DFT results

tetragonal Ti3N5 in P4/mmm was studied in DFT (r2SCAN), where its unit cell volume (Z = 1) equals 83.76 Å³.
CoFeSe2 in P-4m2 was studied in r2SCAN+rVV10, where its unit cell volume equals 80.80 Å³ and its number of atoms in the cell equals 4.
Within vdW-DF3-opt2, tetragonal CaAg2Sn in P4/mmm is found to have a unit-cell volume of 87.17 Å³, a number of formula units Z of 1 and a volume per atom of 21.79 Å³.
K2BaCaSb2 in Pmc21 was studied in r2SCAN+rVV10, where its cell volume V equals 461.3 Å³, its number of formula units Z equals 2 and its volume per atom equals 38.44 Å³.
Within r2SCAN+rVV10, cubic Pd7Co in Fm-3m is found to have a unit cell volume (32 atoms) of 462.2 Å³ and a volume per atom of 14.44 Å³.
orthorhombic Ta2Al3Sn in Fmmm was studied in r2SCAN+SOC, where its cell volume equals 520.3 Å³ and its number of atoms in the cell equals 24.
Cu3Au-type Pt3Mn was studied in SevenNet-0 (machine-learned potential), where its unit cell volume equals 60.89 Å³, its number of atoms in the cell equals 4 and its volume per atom equals 15.22 Å³.
Within SevenNet-0 (machine-learned potential), trigonal Ga5AlN3As3 in P3m1 is found to have a unit-cell volume of 210.0 Å³, a number of formula units Z of 1 and a volume per atom of 17.50 Å³.